formula; space group; functional; remark; total spin moment [μB per formula unit]
Mg6TiO8; Fm-3m; r²SCAN+rVV10; -; 0.00
La24MgAl7O48; Cm; HSE; the magnetic order is undecided; 1.00
PdZnPu; Imma; GGA-PBEsol; another spin order may be lower; 5.78
TaHf5Rb2N9; Cm; r²SCAN; -; 0.00
rocksalt HgO; -; r²SCAN; -; 0.00
CaGeO3 perovskite; Pnma; r²SCAN; -; 0.00
bracewellite (CrO2H); -; r²SCAN+U; -; 3.0
MgSe3O8; C2/c; HSE; -; 0.00
Sc2RuAlO6; I4/m; LDA+U; another spin order may be lower; 1.01
PaS2I; Cmcm; r²SCAN+rVV10; -; 0.00
double perovskite InSr2SbO6; -; GGA-PBE; -; 0.00
In2Y4O; P21/m; r²SCAN; the magnetic order is undecided; 0.25
AuAsTe2; P3m1; HSE; -; 0.00
BiLi5Te; P63/mmc; r²SCAN+D4; -; 0.00
MnSiCl6; R3; rev-vdW-DF2; another spin order may be lower; 5.00
Cd3Pt2La; P6/mmm; r²SCAN; -; 0.00
FeMnAs2; Pmc21; r²SCAN; -; 0.00
UNCl; P4/nmm; GGA-PBEsol; other calculations of this phase find no net moment; 2.00
Co2CaH6; Pmma; r²SCAN; -; 0.00
Mn2NiSSe2; P3m1; r²SCAN; "doubtful; another spin order may be lower"; 8.00
Fe2Ni3Cu; P4/mmm; N12; another spin order may be lower; 6.50
TaSr4P; P-3m1; r²SCAN; the magnetic order is undecided; 0.68
Li9Sr8MgGa8Al12Si2N31; P1; r²SCAN; -; 0.00
ZrHfI6; P-62m; r²SCAN+rVV10; -; 0.00